VS3O9 [#9]
functional: r2SCAN+U
vibrational entropy S_vib at T = 50 K: 30 J/(mol K)
vibrational entropy S_vib at T = 100 K: 82 J/(mol K)
vibrational entropy S_vib at T = 200 K: 177 J/(mol K)
vibrational entropy S_vib at T = 298 K: 255 J/(mol K)
vibrational entropy S_vib at T = 600 K: 428 J/(mol K)
vibrational entropy S_vib at T = 1000 K: 577 J/(mol K)

L12 Ni3Ge [#221]
functional: r2SCAN meta-GGA
vibrational entropy S_vib at T = 50 K: 6.0 J/(mol K)
vibrational entropy S_vib at T = 100 K: 30.8 J/(mol K)
vibrational entropy S_vib at T = 200 K: 80.4 J/(mol K)
vibrational entropy S_vib at T = 298 K: 115.6 J/(mol K)
vibrational entropy S_vib at T = 600 K: 182.8 J/(mol K)
vibrational entropy S_vib at T = 1000 K: 232.8 J/(mol K)

Na3Mn2SbO6 [#12]
functional: r2SCAN+U
vibrational entropy S_vib at T = 50 K: 11 J/(mol K)
vibrational entropy S_vib at T = 100 K: 54 J/(mol K)
vibrational entropy S_vib at T = 200 K: 158 J/(mol K)
vibrational entropy S_vib at T = 298 K: 247 J/(mol K)
vibrational entropy S_vib at T = 600 K: 434 J/(mol K)
vibrational entropy S_vib at T = 1000 K: 582 J/(mol K)

YbCd2 intermetallic [#194]
functional: r2SCAN meta-GGA
vibrational entropy S_vib at T = 50 K: 30.9 J/(mol K)
vibrational entropy S_vib at T = 100 K: 70.8 J/(mol K)
vibrational entropy S_vib at T = 200 K: 119.4 J/(mol K)
vibrational entropy S_vib at T = 298 K: 148.5 J/(mol K)
vibrational entropy S_vib at T = 600 K: 200.4 J/(mol K)
vibrational entropy S_vib at T = 1000 K: 238.5 J/(mol K)

Mg4B2S6O25 [#147]
functional: r2SCAN meta-GGA
vibrational entropy S_vib at T = 50 K: 30 J/(mol K)
vibrational entropy S_vib at T = 100 K: 126 J/(mol K)
vibrational entropy S_vib at T = 200 K: 340 J/(mol K)
vibrational entropy S_vib at T = 298 K: 533 J/(mol K)
vibrational entropy S_vib at T = 600 K: 999 J/(mol K)
vibrational entropy S_vib at T = 1000 K: 1417 J/(mol K)

cesium manganese sulfide (Cs2Mn3S4) [#72]
functional: r2SCAN+rVV10
vibrational entropy S_vib at T = 50 K: 47.7 J/(mol K)
vibrational entropy S_vib at T = 100 K: 122.4 J/(mol K)
vibrational entropy S_vib at T = 200 K: 238.5 J/(mol K)
vibrational entropy S_vib at T = 298 K: 319.5 J/(mol K)
vibrational entropy S_vib at T = 600 K: 469.8 J/(mol K)
vibrational entropy S_vib at T = 1000 K: 583.2 J/(mol K)

potassium monophosphide (KP) [#19]
functional: r2SCAN+rVV10
vibrational entropy S_vib at T = 50 K: 8.6 J/(mol K)
vibrational entropy S_vib at T = 100 K: 24.8 J/(mol K)
vibrational entropy S_vib at T = 200 K: 50.8 J/(mol K)
vibrational entropy S_vib at T = 298 K: 68.6 J/(mol K)
vibrational entropy S_vib at T = 600 K: 102.0 J/(mol K)
vibrational entropy S_vib at T = 1000 K: 127.2 J/(mol K)

Lu2GeO5 [#15]
functional: r2SCAN meta-GGA
vibrational entropy S_vib at T = 50 K: 15.2 J/(mol K)
vibrational entropy S_vib at T = 100 K: 50.4 J/(mol K)
vibrational entropy S_vib at T = 200 K: 118.4 J/(mol K)
vibrational entropy S_vib at T = 298 K: 174.4 J/(mol K)
vibrational entropy S_vib at T = 600 K: 293.6 J/(mol K)
vibrational entropy S_vib at T = 1000 K: 390.4 J/(mol K)